Simulation summary

r2SCAN gives Li₂ZrSiO₅ (P1̄, no. 2) a unit-cell volume (Z = 2) of 206.6 Å³.
optB88-vdW gives Pd₃Nb₂Te₈ (Pbam, no. 55) a unit-cell volume of 744.6 Å³, a number of formula units Z of 2 and a volume per atom of 28.64 Å³.
r2SCAN predicts that InSb₃(PO₄)₆ (Pc, no. 7) has a unit-cell volume (68 atoms) of 863.6 Å³.
rVV10 predicts that ZrSnPt₃Se₁₀ (P3m1, no. 156) has a unit-cell volume of 354.7 Å³, a number of formula units Z of 1 and a volume per atom of 23.65 Å³.
r2SCAN gives PtNiSi (P4/nmm, no. 129) a unit-cell volume (Z = 2) of 75.83 Å³ and a volume per atom of 12.64 Å³.
r2SCAN predicts that TlBr₂I (P6₃/mmc, no. 194) has a unit-cell volume (8 atoms) of 397.3 Å³.
HSE06 gives NbV₃C₄ (Pm3̄m, no. 221) a unit-cell volume (8 atoms) of 74.94 Å³.
vdW-DF3-opt2 gives ZrTaPtGe2 (Cm) a unit-cell volume (20 atoms) of 342.2 Å³.
r2SCAN gives HfZrNiP (P21/m) a unit-cell volume (8 atoms) of 131.2 Å³.
PBEsol predicts that ThTiGeO₆ (Cm, no. 8) has a unit-cell volume of 226.1 Å³ and a number of atoms in the cell of 18.
PBEsol predicts that Ta4BC (I422) has a unit-cell volume (12 atoms) of 156.2 Å³.
r2SCAN gives Hf₃NiN (Cmcm, no. 63) a unit-cell volume of 309.4 Å³ and a number of atoms in the cell of 20.
PBEsol gives CuHg₂AlSe₄ (Cm, no. 8) a unit-cell volume of 398.0 Å³ and a number of atoms in the cell of 16.
r2SCAN gives PbThO₃ (P4/mmm, no. 123) a unit-cell volume (Z = 2) of 163.1 Å³.
r2SCAN gives Ti₃Pd₄ (I4/mmm, no. 139) a unit-cell volume (Z = 2) of 217.2 Å³ and a volume per atom of 15.52 Å³.
MS2 gives SnSiGe₂ (P3m1, no. 156) a unit-cell volume of 296.6 Å³, a number of formula units Z of 3 and a volume per atom of 24.71 Å³.